DFT results

zirconium nickel phosphide (Zr6NiP2) (P-62m) / r²SCAN / formation energy relative to the convex hull: 43 meV/atom / atomisation energy per atom: 5.94 eV/atom / density of states at the Fermi energy: 0.73 per eV per atom / bare electronic specific heat coefficient γ: 15.48 mJ/(mol K²) / mass density: 6.60 g/cm³